orthorhombic Li$_4$Y$_2$GaSi (Pmma, No. 51) / PBE / V/N 20.8 Å3/atom
rhombohedral ordered Mg$_{0.4}$Hg$_{0.6}$Se$_{0.2}$Te$_{0.8}$ (R3m, No. 160) / PBE+D3(BJ) / theoretical band gap E$_g$ 0.00 eV
body-centered cubic niobium (110) surface, t$_{film}$ = 4.7 Å / PBEsol (remark: doubtful: it includes the strain energy of another functional's geometry) / γ$_{surf}$ 2.32 J m⁻²; vs experimental value: Nb (Im-3m): mean surface energy = 2.21 J/m² (at melting point, in vacuum, zero creep)
orthorhombic NaRh$_2$B$_2$ (Fddd, No. 70) / r2SCAN / formation energy -0.33 eV per atom
trigonal MgZn$_2$Te$_3$ (P3m1, No. 156) / PBEsol / Debye temperature Θ$_D$ from the average sound velocity 205.4 K
hexagonal YRh$_4$Be$_6$ (P$\bar{6}$m2, No. 187) / r2SCAN / magnetization M 0.00 Bohr magnetons per atom
cubic potassium tantalate, +2% biaxial strain parallel to (001), zero out-of-plane strain / PBEsol / ΔE vs. the undeformed cell 15.15 meV atom⁻¹ / average of the two in-plane principal stresses (tension taken as positive) 9.416 GPa
cubic ordered K$_{0.75}$Li$_{0.25}$I (Pm$\bar{3}$m, No. 221) / PBE / transverse elastic wave velocity in the polycrystal 1.425 km/s / Debye temperature Θ$_D$ from the average sound velocity 135.4 K
monoclinic TlBi(PO$_4$)$_2$ (C2/m, No. 12) / r2SCAN+rVV10 / magnetization M 0.00 Bohr magnetons per atom
HfTi2NbN4 (P-6m2) / PBEsol / density of states within about 0.2 eV of the Fermi energy 0.420 states/eV per atom / polycrystalline shear modulus in the Voigt-Reuss-Hill approximation 161.8 GPa / Young's modulus E in the Hill approximation 410.6 GPa / c$_{11}$ 556.8 GPa / c$_{12}$ 167.6 GPa / c$_{13}$ 151.7 GPa
trigonal AlYO$_3$ (P3m1, No. 156) / HSE06@PBE / theoretical band gap E$_g$ 4.62 eV
Li2PbF6 (P-31m), (10-11) surface / r2SCAN+rVV10 / E$_{vac}$ − E$_{VBM}$ (slab's XC functional) 10.75 eV / surface electron affinity χ at the slab's level of theory 6.83 eV